DFT results

Compound, Space group, Method, na, Refractive index nb (E ∥ b), Refractive index nc (E ∥ c)
Ca2AgSbS4, #42, r²SCAN, 2.878, 2.939, 2.679
barium gallate (BaGa2O4), #36, r²SCAN, 1.789, 1.832, 1.818